First-principles data

## MgPb2SnS4 [P2/m]
vdW-DF3-opt1 results
cell volume V (8 atoms): 187.3 Å³